* RbNaNi2Cl8 [R-3]: r2SCAN+U+rVV10 me* 13.00 m_e
* PbHfF6 [Cmme]: r2SCAN me* 1.90 m_e
* Sr3S2I2 [C2/m]: r2SCAN+rVV10 me* 0.58 m_e
* Ag6Si2O7 [C2/m]: r2SCAN me* 0.54 m_e